Calculations on Hg2PdNpO6 [C2/m] with HSE06 yield a calculated smallest valence-to-conduction band separation at the same k-point of 2.47 eV.
With r2SCAN, we obtain for the (101̄1) face of hexagonal Hf₆PtSn₂ [#189] a γ_surf of 1.88 J m-2.